When Co3Be2Ge [P-3m1] is calculated with r2SCAN, the interband ε2 (0.5 eV) is 20, the interband ε2 (0.75 eV) is 17, the interband ε2 (1 eV) is 19, the interband ε2 (1.25 eV) is 20, the interband ε2 (1.5 eV) is 21 and the interband ε2 (2 eV) is 20.
We ran r²SCAN+rVV10 with HSE06 band edges on a Ni₃Sn₄(001)/AgGaTe₂(103) stack (remark: this method failed a lab check: a barrier's change between two metals on one substrate) and found that its electron barrier is 0.585 eV and its hole barrier is 0.474 eV.
We ran r²SCAN shifted to the HSE06 gap on cubic CdPdC₆N₆ [No. 225] and found that its onset of direct absorption at 10 per μm is 5.97 eV, its direct absorption at 589 nm is 0.00 per μm and its efficiency of an ideal solar cell 0.5 μm thick by direct absorption is 0.0 %.
When monoclinic In₃SbS₃ [No. 8] is calculated with PBEsol (remark: without LO-TO splitting), the highest zone-center phonon is 334 cm⁻¹.
When rhombohedral Zn₆IrRhBa₂ [No. 166] is calculated with r2SCAN, the interband ε2 (3 eV) is 9.0 and the interband ε2 (5 eV) is 6.2.
We ran r2SCAN on orthorhombic Pd₂TmSi [No. 62] and found that its states at the Fermi level is 0.31 per eV per atom.
We ran r2SCAN on the (101̄0) hexagonal Ti₂ZrHf₆ surface [No. 191] (16.8-Å-thick slab) and found that its density of states within about 0.2 eV of the Fermi level is 1.061 states/eV per atom.
We ran r²SCAN+rVV10 on monoclinic SnCaS₂ [No. 11] and found that its rms displacement at 298 K (S, a) is 0.102 Å, its rms displacement at 298 K (S, b) is 0.094 Å and its rms displacement at 298 K (S, c) is 0.097 Å.
When monoclinic Pt₂La₆C [No. 14] is calculated with r2SCAN, the volume is 29.1 Å³ per atom.
When the CrP₂/Si(110) metal-semiconductor junction is calculated with r²SCAN with HSE06 band edges (remark: this method failed its lab check), the electron barrier is 0.43 eV and the hole barrier is 0.69 eV.
When the (101) rhombohedral VO surface [No. 166] is calculated with r2SCAN, the surface energy is 1.62 J/m².
We ran SevenNet-l3i5 (machine-learned potential) on HfZrSi4C6 [Cm] (+1% biaxial strain in the (001) plane) and found that its volume is 12.2 Å³ per atom.
We ran r²SCAN+rVV10 on tetragonal SnAu₂BaSb [No. 119] (remark: metallic, and in good metals electrons carry most of the heat) and found that its bulk over shear modulus is 3.35, its longitudinal sound speed is 3.16 km/s, its transverse sound speed is 1.46 km/s, its mean sound speed is 1.65 km/s, its Debye temperature is 165 K and its minimum lattice thermal conductivity is 0.38 W/(m K).
We ran r²SCAN+rVV10 on Y8Si3PTe4 [R-3m] (remark: metallic, and in good metals electrons carry most of the heat) and found that its bulk over shear modulus is 1.50, its longitudinal sound speed is 5.04 km/s, its transverse sound speed is 3.00 km/s, its mean sound speed is 3.32 km/s, its Debye temperature is 330 K and its minimum lattice thermal conductivity is 0.68 W/(m K).
When the (211) tetragonal GaNi₄Zr₄Ge₂As surface [No. 121] (nonmagnetic calculation) is calculated with r2SCAN (remark: may be polar), the surface energy is 2.28 J/m².
We ran r2SCAN on the W₃Ti/a-HfSiO₄ interface (remark: a learned potential made the glass) and found that its work function of the parted electrode is 3.654 eV and its unrelaxed work of separation is 2.408 J/m².